{"formula": "Ca4La2AlInO2", "sg": "I4/mmm", "xc": "DFT (r2SCAN)", "remark": "doubtful: the cell and its end members may not have kept one structure", "ΔE_mix vs. P4/mmm Ca₂LaAlO and P4/mmm Ca₂LaInO [meV atom⁻¹]": 0.897}